When GeSi5C6 (P3m1, no. 156) is calculated with PET-OMat-S (machine-learned potential), the unit-cell volume (12 atoms) is 129.1 Å³ and the volume per atom is 10.76 Å³.